Y2AuIn (Amm2) | r2SCAN | electrons per atom (filled shells, In 5p) 2.7 | band centre from the Fermi level (filled shells, In 5p) -1.85 eV
triclinic C9H9BrCuN5 (P-1) | r2SCAN+rVV10 | electrons per atom (filled shells, H 1s) 0.7 | band centre from the valence band top (filled shells, H 1s) -6.22 eV | electrons per atom (filled shells, Br 4p) 5.7 | band centre from the valence band top (filled shells, Br 4p) -1.36 eV
Hf3PdPt2ZnIn2 (Amm2) | r2SCAN | electrons per atom (filled shells, Zn 3d) 9.9 | band centre from the Fermi level (filled shells, Zn 3d) -7.37 eV | electrons per atom (filled shells, In 5s) 1.1 | band centre from the Fermi level (filled shells, In 5s) -6.47 eV | electrons per atom (filled shells, In 5p) 2.5 | band centre from the Fermi level (filled shells, In 5p) -3.18 eV
monoclinic LaRb3P2S8 (P21) | r2SCAN+rVV10 | electrons per atom (filled shells, S 3p) 4.7 | band centre from the valence band top (filled shells, S 3p) -2.21 eV
Mn2Ca3Ge3O12 garnet (I41/a) | r2SCAN+U | electrons per atom (filled shells, Mn 3d) 4.9 | band centre from the valence band top (filled shells, Mn 3d) -3.76 eV | electrons per atom (filled shells, Ge 4s) 0.5 | band centre from the valence band top (filled shells, Ge 4s) -8.01 eV | electrons per atom (filled shells, Ge 4p) 1.0 | band centre from the valence band top (filled shells, Ge 4p) -5.00 eV
tetragonal AgPd3Zr6Hf2 (P4/mmm) | r2SCAN | electrons per atom (filled shells, Ag 4d) 9.7 | band centre from the Fermi level (filled shells, Ag 4d) -5.33 eV
monoclinic Nb2MnCa2O8 (C2/c) | r2SCAN+U | electrons per atom (filled shells, Mn 3d) 5.1 | band centre from the valence band top (filled shells, Mn 3d) -2.29 eV | electrons per atom (filled shells, Nb 4d) 2.5 | band centre from the valence band top (filled shells, Nb 4d) -4.49 eV | electrons per atom (filled shells, O 2p) 5.0 | band centre from the valence band top (filled shells, O 2p) -3.13 eV
Cs3CuZn2F9 (C2/m) | r2SCAN+U | electrons per atom (filled shells, Cs 5p) 5.9 | band centre from the valence band top (filled shells, Cs 5p) -4.98 eV | electrons per atom (filled shells, Cu 3d) 9.1 | band centre from the valence band top (filled shells, Cu 3d) -2.88 eV | electrons per atom (filled shells, Zn 3d) 10 | band centre from the valence band top (filled shells, Zn 3d) -3.90 eV
cubic Pd4Ca3Si4 (I-43m) | r2SCAN | electrons per atom (filled shells, Pd 4d) 9.3 | band centre from the Fermi level (filled shells, Pd 4d) -4.19 eV | electrons per atom (filled shells, Si 3p) 3.2 | band centre from the Fermi level (filled shells, Si 3p) -3.07 eV
K2AgLaCl6 (P21/c) | r2SCAN+rVV10 | electrons per atom (filled shells, K 3p) 6.0 | band centre from the valence band top (filled shells, K 3p) -12.23 eV | electrons per atom (filled shells, Ag 4d) 9.9 | band centre from the valence band top (filled shells, Ag 4d) -1.41 eV | electrons per atom (filled shells, La 5d) 1.6 | electrons per atom (filled shells, La 4f) 0.2
orthorhombic PtCaBa2 (Pnna) | r2SCAN | electrons per atom (filled shells, Ba 5p) 6.0 | band centre from the Fermi level (filled shells, Ba 5p) -14.38 eV | electrons per atom (filled shells, Pt 5d) 9.5 | band centre from the Fermi level (filled shells, Pt 5d) -3.16 eV
orthorhombic Ir2Ru3Ca2B4 (Fmmm) | r2SCAN | electrons per atom (filled shells, Ru 4d) 7.4 | band centre from the Fermi level (filled shells, Ru 4d) -2.53 eV | electrons per atom (filled shells, Ir 5d) 7.9 | band centre from the Fermi level (filled shells, Ir 5d) -3.20 eV | electrons per atom (filled shells, B 2p) 2.4 | band centre from the Fermi level (filled shells, B 2p) -3.88 eV
Sm9Ga4 (I4/m) | r2SCAN | electrons per atom (filled shells, Sm 5d) 2.1 | band centre from the Fermi level (filled shells, Sm 5d) -1.40 eV | electrons per atom (filled shells, Ga 4s) 1.2 | band centre from the Fermi level (filled shells, Ga 4s) -6.20 eV | electrons per atom (filled shells, Ga 4p) 2.3 | band centre from the Fermi level (filled shells, Ga 4p) -1.68 eV
Ti2Co5GaB2 (P4/mbm) | r2SCAN | electrons per atom (filled shells, Ti 3d) 2.8 | band centre from the Fermi level (filled shells, Ti 3d) -2.70 eV | electrons per atom (filled shells, Co 3d) 7.9 | band centre from the Fermi level (filled shells, Co 3d) -2.46 eV | electrons per atom (filled shells, Ga 4s) 1.2 | band centre from the Fermi level (filled shells, Ga 4s) -7.74 eV
triclinic CsMnC2O6 (P-1) | r2SCAN+U | electrons per atom (filled shells, Cs 5p) 6.0 | band centre from the valence band top (filled shells, Cs 5p) -6.66 eV | electrons per atom (filled shells, Mn 3d) 4.9 | band centre from the valence band top (filled shells, Mn 3d) -3.48 eV | electrons per atom (filled shells, C 2p) 1.4 | band centre from the valence band top (filled shells, C 2p) -6.53 eV
C13H8N2O5 (P-1) | r2SCAN+rVV10 | electrons per atom (filled shells, C 2p) 2.8 | band centre from the valence band top (filled shells, C 2p) -4.44 eV | electrons per atom (filled shells, H 1s) 0.7 | band centre from the valence band top (filled shells, H 1s) -5.34 eV | electrons per atom (filled shells, O 2p) 4.4 | band centre from the valence band top (filled shells, O 2p) -3.07 eV
monoclinic PbCs2TeSe (P21/m) | r2SCAN+rVV10 | electrons per atom (filled shells, Cs 5p) 6.0 | band centre from the valence band top (filled shells, Cs 5p) -8.47 eV | electrons per atom (filled shells, Pb 6s) 1.8 | band centre from the valence band top (filled shells, Pb 6s) -7.49 eV | electrons per atom (filled shells, Pb 6p) 2.0 | electrons per atom (filled shells, Te 5s) 1.8
orthorhombic Ag2EuBa (Pmn21) | r2SCAN | electrons per atom (filled shells, Ag 4d) 9.8 | band centre from the Fermi level (filled shells, Ag 4d) -5.02 eV
LaZnF5 (C2/c) | r2SCAN | electrons per atom (filled shells, La 5d) 0.9 | band centre from the valence band top (filled shells, La 5d) -3.06 eV | electrons per atom (filled shells, La 4f) 0.2 | band centre from the valence band top (filled shells, La 4f) -2.34 eV | electrons per atom (filled shells, Zn 3d) 10 | band centre from the valence band top (filled shells, Zn 3d) -2.88 eV
triclinic CaNa3B5O10 (P-1) | r2SCAN | electrons per atom (filled shells, B 2p) 1.1 | band centre from the valence band top (filled shells, B 2p) -4.93 eV | electrons per atom (filled shells, O 2p) 5.0 | band centre from the valence band top (filled shells, O 2p) -2.86 eV
monoclinic CeKI4 (C2/m) | r2SCAN+rVV10 | electrons per atom (filled shells, K 3p) 6.0 | band centre from the valence band top (filled shells, K 3p) -13.61 eV | electrons per atom (filled shells, Ce 5d) 1.7 | electrons per atom (filled shells, Ce 4f) 1.2 | band centre from the valence band top (filled shells, Ce 4f) -0.19 eV | electrons per atom (filled shells, I 5p) 5.4
monoclinic Al4Ga5Ag2 (C2/m) | r2SCAN | electrons per atom (filled shells, Al 3p) 2.0 | band centre from the Fermi level (filled shells, Al 3p) -4.37 eV
ZrNi2Ga5 (I4/mmm) | r2SCAN | electrons per atom (filled shells, Ga 4p) 2.2 | band centre from the Fermi level (filled shells, Ga 4p) -4.25 eV
monoclinic Na3K2H5 (C2/m) | r2SCAN | electrons per atom (filled shells, K 3p) 6.0 | band centre from the valence band top (filled shells, K 3p) -13.09 eV | electrons per atom (filled shells, H 1s) 1.6 | band centre from the valence band top (filled shells, H 1s) -0.82 eV